{"formula": "Zr3Ir6FeCo2", "sg": "C2/m", "xc": "optB88-vdW", "remark": "not the ground state; doubtful: it includes the strain energy of another functional's geometry", "energy of mixing from ZrIr2Co and ZrIr2Fe in the P4/mmm structure [meV/atom]": -1.727}